First-principles data

Calculations on Ti4AlC2Bi (P-6m2) with r2SCAN yield an interband contribution to ε2 at 0.5 eV of 69, an interband contribution to ε2 at 0.75 eV of 44, an interband contribution to ε2 at 1 eV of 30, an interband contribution to ε2 at 1.25 eV of 26, an interband contribution to ε2 at 1.5 eV of 23 and an interband contribution to ε2 at 2 eV of 17.

With r2SCAN, we obtain for Ga2Pt9Hf (P4/mmm) an interband contribution to ε2 at 0.5 eV of 23, an interband contribution to ε2 at 0.75 eV of 26, an interband contribution to ε2 at 1 eV of 27, an interband contribution to ε2 at 1.25 eV of 26, an interband contribution to ε2 at 1.5 eV of 25 and an interband contribution to ε2 at 2 eV of 33.

With r2SCAN, we obtain for In3Cu2Y (P6/mmm) an interband contribution to ε2 at 0.5 eV of 29, an interband contribution to ε2 at 0.75 eV of 25, an interband contribution to ε2 at 1 eV of 33, an interband contribution to ε2 at 1.25 eV of 38, an interband contribution to ε2 at 1.5 eV of 37 and an interband contribution to ε2 at 2 eV of 28.

Calculations on PbCdLi2 (F-43m) with r2SCAN yield an interband contribution to ε2 at 3 eV of 25 and an interband contribution to ε2 at 5 eV of 3.2.

Calculations on GaV4C3 (P63/mmc) with r2SCAN yield an interband contribution to ε2 at 0.5 eV of 20, an interband contribution to ε2 at 0.75 eV of 19, an interband contribution to ε2 at 1 eV of 33, an interband contribution to ε2 at 1.25 eV of 51, an interband contribution to ε2 at 1.5 eV of 45 and an interband contribution to ε2 at 2 eV of 26.

Calculations on Sc6GeSe3S2 (C2/m) with r2SCAN yield an interband contribution to ε2 at 0.5 eV of 15, an interband contribution to ε2 at 0.75 eV of 6.5, an interband contribution to ε2 at 1 eV of 16, an interband contribution to ε2 at 1.25 eV of 7.5, an interband contribution to ε2 at 1.5 eV of 4.9 and an interband contribution to ε2 at 2 eV of 5.4.

Calculations on Ga4InMg5 (P4/mmm) with r2SCAN yield an interband contribution to ε2 at 3 eV of 15 and an interband contribution to ε2 at 5 eV of 1.5.

With r2SCAN+rVV10, we obtain for PdSrBa (C2/m) an interband contribution to ε2 at 3 eV of 5.9 and an interband contribution to ε2 at 5 eV of 3.0.

Calculations on Y6Ru5Cu (Cmmm) with r2SCAN yield an interband contribution to ε2 at 3 eV of 10 and an interband contribution to ε2 at 5 eV of 9.4.

With r2SCAN+rVV10, we obtain for La6Ge3SeS2 (C2/m) an interband contribution to ε2 at 0.5 eV of 21, an interband contribution to ε2 at 0.75 eV of 17, an interband contribution to ε2 at 1 eV of 14, an interband contribution to ε2 at 1.25 eV of 12, an interband contribution to ε2 at 1.5 eV of 12 and an interband contribution to ε2 at 2 eV of 7.8.

With r2SCAN, we obtain for Sn3AuCa3Ge2 (P-62m) an interband contribution to ε2 at 0.5 eV of 59, an interband contribution to ε2 at 0.75 eV of 44, an interband contribution to ε2 at 1 eV of 35, an interband contribution to ε2 at 1.25 eV of 28, an interband contribution to ε2 at 1.5 eV of 23 and an interband contribution to ε2 at 2 eV of 21.

Calculations on GaRh2Y4 (R-3m) with r2SCAN yield an interband contribution to ε2 at 3 eV of 10 and an interband contribution to ε2 at 5 eV of 11.

Calculations on hcp Au with r2SCAN yield an interband contribution to ε2 at 0.5 eV of 0.04, an interband contribution to ε2 at 0.75 eV of 0.08, an interband contribution to ε2 at 1 eV of 0.19, an interband contribution to ε2 at 1.25 eV of 0.60, an interband contribution to ε2 at 1.5 eV of 0.92 and an interband contribution to ε2 at 2 eV of 2.6.

Calculations on NiCrSrAs2 (I-4m2) with r2SCAN yield an interband contribution to ε2 at 3 eV of 9.6 and an interband contribution to ε2 at 5 eV of 7.2.

With r2SCAN, we obtain for InAg2BaGe (Imm2) an interband contribution to ε2 at 0.5 eV of 18, an interband contribution to ε2 at 0.75 eV of 16, an interband contribution to ε2 at 1 eV of 14, an interband contribution to ε2 at 1.25 eV of 16, an interband contribution to ε2 at 1.5 eV of 20 and an interband contribution to ε2 at 2 eV of 16.

Calculations on Ir3MgB4 (Cmcm) with r2SCAN yield an interband contribution to ε2 at 3 eV of 15 and an interband contribution to ε2 at 5 eV of 11.